DFT results

With r2SCAN + spin-orbit coupling, we obtain for electrons in Ca4P2O in I4/mmm a Seebeck coefficient (1e+18 cm⁻³ doping, 300 K) of -373 μV K⁻¹, a Seebeck coefficient (1e+19 cm⁻³ doping, 300 K) of -186 μV K⁻¹ and a Seebeck coefficient (1e+20 cm⁻³ doping, 300 K) of -57 μV K⁻¹.
Calculations on Ba2MnPdO6 in R-3m with r2SCAN+U shifted to the HSE06 gap yield a calculated E<sub>onset</sub> − E<sub>g</sub> of 0.05 eV, a direct absorption onset at α = 10 μm⁻¹ of 1.94 eV, a direct optical absorption coefficient α at λ = 589 nm of 20 per μm and a photovoltaic efficiency limit of a 0.5 μm film from direct optical transitions of 27.3 %.